Simulation summary

PBEsol on HSE06 bands with spin–orbit coupling run on B4 magnesium selenide, p-type conduction (remark: The power factor isn't converged with the carriers' mesh of wavevectors) finished: conductivity mass at 300 K (a) = 2.2 m_e, conductivity mass at 300 K (c) = 0.75 m_e
PBEsol on HSE06 bands with spin–orbit coupling run on α-aluminium oxide (#167), p-type conduction finished: conductivity mass at 300 K (a) = 4.4 m_e, conductivity mass at 300 K (c) = 2.5 m_e